[DFT-r2SCAN] C2Ca2Ni (C2/c): cell volume V (20 atoms) = 341.4 Å³, volume per atom = 17.07 Å³